CsCl-type CaPd was studied in DFT (PBEsol), where its K0 equals 63 GPa.
Within BLYP, trigonal AlB2N2P (No. 156) is found to have a K0 of 180 GPa.